We ran r2SCAN meta-GGA on ordered Ba<sub>2</sub>Zn<sub>0.5</sub>Cd<sub>0.5</sub> [Cmmm] ((001) plane strained biaxially by -4.5%) and found that its longest distance from Ba to its first shell of neighbours is 4.183 Å and its strain normal to the (001) plane is 2.406 %.